Task: estimate the DFT (PBEsol) result for K5PS in P4/mmm, no. 123.
Answer: conventional cell volume (7 atoms) 220.5 Å³

Task: estimate the hybrid DFT (HSE06) result for ZnIrF6 in P-31c, no. 163.
Answer: volume of the unit cell 205.3 Å³ and number of atoms in the cell 16

Task: estimate the DFT (r2SCAN) result for La3CuGeSe7 in P63, no. 173.
Answer: conventional cell volume (24 atoms) 623.2 Å³ and volume per atom 25.97 Å³

Q: What does DFT (PBE) give for HgIn2Te4 in I-4, no. 82?
A: The cell volume is 526.9 Å³ and the number of atoms in the cell is 14.

Q: What does RPBE give for Sr2CaWO6 in P21/c, no. 14?
A: The volume of the unit cell is 293.2 Å³, the number of formula units Z is 2 and the volume per atom is 14.66 Å³.

Q: What does HSE06+D3 give for ZrTiSe4 in P2/m, no. 10?
A: The volume of the unit cell is 132.2 Å³ and the number of formula units Z is 1.

Q: What does DFT (PBE) give for ZrSnTe in P4/nmm?
A: The unit cell volume (6 atoms) is 148.3 Å³.

Task: estimate the PET-OMAD-S (machine-learned potential) result for Sc4RhPd2Au in R-3m, no. 166.
Answer: conventional cell volume (hexagonal axes, 24 atoms) 418.9 Å³

Q: What does WC give for NiZnTe in F-43m?
A: The unit cell volume is 207.7 Å³, the number of atoms in the cell is 12 and the volume per atom is 17.30 Å³.

Q: What does DFT (PBE) give for RbNi3S3 in Fmmm, no. 69?
A: The volume of the unit cell (Z = 8) is 1183 Å³.

Q: What does DFT (PBE) give for KLiGaH5 in R3, no. 146?
A: The cell volume (hexagonal axes, Z = 3) is 384.0 Å³.

Q: What does DFT (r2SCAN) give for MgMoAl4 in F-43m?
A: The cell volume is 379.4 Å³ and the number of atoms in the cell is 24.